When aluminium metaborate [P21/c] is calculated with r2SCAN+rVV10, the G is 52.9 GPa and the elastic modulus is 129 GPa.

We ran r²SCAN on VMo2P [P42/mmc] and found that its G is 126 GPa and its elastic modulus is 325 GPa.